Calculated properties

We ran r2SCAN+rVV10 on CdNa6Br2Cl6 (Fm-3m) and found that its Cd–Cl nearest-neighbor distance is 2.65 Å and its Na–Br nearest-neighbor distance is 2.83 Å. When ordered K1.5Na0.5S (Ibam) is calculated with r2SCAN+rVV10, the Na–S nearest-neighbor distance is 2.82 Å and the K–S nearest-neighbor distance is 3.08 Å.